[DFT (PBEsol)] tetragonal Fe₂Ir₂Co₂GaSi (#115): unit cell volume (Z = 1) = 97.58 Å³, volume per atom = 12.20 Å³
[r2SCAN meta-GGA] monoclinic CuTi₂Sb₂P (#8): unit cell volume = 435.6 Å³, number of formula units Z = 4
[r2SCAN+rVV10] tetragonal Ag₃Br₄ (#141): unit cell volume (28 atoms) = 760.8 Å³
[r2SCAN meta-GGA] monoclinic ZnTiNb₂O₈ (#15): unit cell volume = 530.4 Å³, number of formula units Z = 4
[PET-OMat-S (machine-learned potential)] TiNbMo2O10 (P4mm): unit cell volume = 204.1 Å³, number of atoms in the cell = 14
[DFT (PBE)] α-Dy₂S₃: unit cell volume (Z = 4) = 432.4 Å³
[DFT (PBE)] cubic La₂CuTiS₆ (#225): unit cell volume = 824.7 Å³, number of atoms in the cell = 40
[r2SCAN meta-GGA] trigonal In₉B (#164): unit cell volume = 1955 Å³, number of atoms in the cell = 80
[r2SCAN meta-GGA] trigonal YNi₃As₂ (#164): unit cell volume = 88.98 Å³, number of formula units Z = 1
[r2SCAN meta-GGA] monoclinic CuAgAsO₃ (#7): unit cell volume = 306.8 Å³, number of atoms in the cell = 24, volume per atom = 12.78 Å³
[BEEF-vdW] YAg3Al2 (Cmmm): unit cell volume = 236.2 Å³, number of atoms in the cell = 12
[MACE-MPA-0 (machine-learned potential)] cubic BaSrMgIn (#216): unit cell volume (16 atoms) = 590.5 Å³
[SCAN] rock-salt CrC: unit cell volume (Z = 4) = 66.29 Å³, volume per atom = 8.286 Å³
[DFT (PBEsol)] tetragonal CdGe₄S₅ (#139): unit cell volume = 383.8 Å³, number of atoms in the cell = 20, volume per atom = 19.19 Å³
[r2SCAN+rVV10] monoclinic SrBi₂O₄ (#12): unit cell volume (28 atoms) = 497.3 Å³
[rev-vdW-DF2] hexagonal VZrSe₄ (#187): unit cell volume (Z = 1) = 135.7 Å³, volume per atom = 22.61 Å³
[rMS-RPBEl] cubic Mg₂In₆N (#225): unit cell volume = 849.5 Å³, number of atoms in the cell = 36, volume per atom = 23.60 Å³
[r2SCAN meta-GGA] cubic CaNbO₃: unit cell volume (5 atoms) = 63.86 Å³
[DFT (PBEsol)] FeCo4 (C2/m): unit cell volume (Z = 2) = 105.6 Å³
[DFT (PBEsol)] Ti3Sn (Cmcm): unit cell volume (Z = 4) = 276.7 Å³, volume per atom = 17.30 Å³
[rev-vdW-DF2] tetragonal MgTe (#129): unit cell volume (Z = 2) = 123.3 Å³, volume per atom = 30.83 Å³
[r2SCAN meta-GGA] monoclinic TiO₂ (#7): unit cell volume = 226.1 Å³, number of atoms in the cell = 24
[DFT (PBEsol)] monoclinic Ge₅Pb₃C₆ (#8): unit cell volume = 464.6 Å³, number of formula units Z = 2
[r2SCAN meta-GGA] Heusler ScNi2Sn (Fm-3m): unit cell volume (16 atoms) = 239.5 Å³
[DFT (PBEsol)] trigonal TiTaN₂ (#156): unit cell volume (4 atoms) = 49.33 Å³
[r2SCAN+rVV10] 2H-WSe₂: unit cell volume (Z = 2) = 124.6 Å³
[r2SCAN meta-GGA] Sr3Co2Ni4P6 (Immm): unit cell volume (30 atoms) = 501.9 Å³
[PET-OMat-S (machine-learned potential)] tetragonal AuCoP (#129): unit cell volume (Z = 2) = 85.06 Å³
[r2SCAN+rVV10] monoclinic C₁₃H₁₅NO₄S (#4): unit cell volume = 631.7 Å³, number of formula units Z = 2
[rigid-ion Morse (force field)] orthorhombic ordered Ge₀.₅Si₀.₅O₂ (#69): unit cell volume = 940.0 Å³, number of atoms in the cell = 48
[MACE-MPA-0 (machine-learned potential)] monoclinic Ge₂BiSbTe₅ (#8): unit cell volume = 594.2 Å³, number of atoms in the cell = 18
[PET-OMAD-S+D3(BJ) (machine-learned potential)] trigonal WMoSe₃S (#156): unit cell volume = 108.7 Å³, number of formula units Z = 1